DFT results

Compound, Symmetry, Case, Functional, Result
MgAg₂In, No. 225, "(110) surface, 4.7 Å thick film", r2SCAN, average distance from each atom to its closest neighbor 2.883 Å; separation of the film's two opposite outermost atomic planes 2.522 Å; min. internuclear distance 2.875 Å
W₃VMn₈, No. 156, "(0001)-plane biaxial strain: +2.4%, cell clamped out of plane", r2SCAN, average distance from each atom to its closest neighbor 2.454 Å; shortest Mn–neighbor distance in the first coordination shell 2.281 Å; distance from Mn to its farthest first-shell neighbor 2.790 Å
Hf₄C₂AsTe, No. 187, "(112̄0) surface, 8.6 Å thick film", r2SCAN, average distance from each atom to its closest neighbor 2.362 Å; separation of the film's two opposite outermost atomic planes 8.290 Å; min. internuclear distance 2.166 Å
CuZnTe₂, No. 156, "(112̄0) surface, 8.3 Å thick film", r2SCAN, average distance from each atom to its closest neighbor 2.531 Å; separation of the film's two opposite outermost atomic planes 6.995 Å; min. internuclear distance 2.483 Å
Nb3W4Mo, P4mm, "(110) surface, 11.2 Å film", r2SCAN, average distance from each atom to its closest neighbor 2.714 Å; separation of the film's two opposite outermost atomic planes 9.221 Å; min. internuclear distance 2.641 Å
BaNbP₂O₈, No. 164, strained +2.25% in shear between [0001] and [11̄00], r2SCAN, average distance from each atom to its closest neighbor 1.677 Å; shortest Ba–neighbor distance in the first coordination shell 2.887 Å; distance from Ba to its farthest first-shell neighbor 3.087 Å
AlN, F-43m, +2.25% shear strain between [110] and [001], r2SCAN, average distance from each atom to its closest neighbor 1.882 Å; shortest N–neighbor distance in the first coordination shell 1.882 Å; distance from N to its farthest first-shell neighbor 1.901 Å
CdHgSSe, No. 156, "(112̄0) surface, 6.4 Å thick film", r2SCAN, average distance from each atom to its closest neighbor 2.531 Å; separation of the film's two opposite outermost atomic planes 4.743 Å; min. internuclear distance 2.453 Å
Hf₂MoWO₁₀, No. 6, "(001)-plane biaxial strain: +1%, cell clamped out of plane", r2SCAN, average distance from each atom to its closest neighbor 1.886 Å; shortest O–neighbor distance in the first coordination shell 1.704 Å; distance from O to its farthest first-shell neighbor 2.163 Å
ordered Ba₀.₅Sr₀.₅Bi₅, No. 12, strained +2.25% in shear between [010] and [100], PBEsol, average distance from each atom to its closest neighbor 3.219 Å; shortest Sr–neighbor distance in the first coordination shell 3.443 Å; distance from Sr to its farthest first-shell neighbor 4.159 Å
UPd₂Si₂, No. 139, "(001)-plane biaxial strain: +3.6%, cell clamped out of plane", PBEsol, average distance from each atom to its closest neighbor 2.569 Å; shortest Si–neighbor distance in the first coordination shell 2.352 Å; distance from Si to its farthest first-shell neighbor 2.492 Å
TiSiC₂, No. 186, strained +3.6% in shear between [0001] and [112̄0], PBEsol, average distance from each atom to its closest neighbor 1.911 Å; shortest Ti–neighbor distance in the first coordination shell 1.961 Å; distance from Ti to its farthest first-shell neighbor 2.103 Å